Simulation summary

## KBe4As2P (C2/m)
hybrid DFT (HSE06) results
formation energy from the elements: -0.32 eV/atom

## TiP-type ZrAs (P6$_{3}$/mmc, No. 194)
DFT (r2SCAN) results
formation energy from the elements: -1.33 eV/atom

## yttrium chromium oxide (Y$_{2}$Cr$_{2}$O$_{7}$) (I4$_{1}$/a, No. 88)
r²SCAN+U results
formation energy from the elements: -2.95 eV/atom

## Ca5NbO6 (C2/m)
vdW-DF-cx results
remark: doubtful: it includes the strain energy of another functional's geometry
formation energy from the elements: -2.83 eV/atom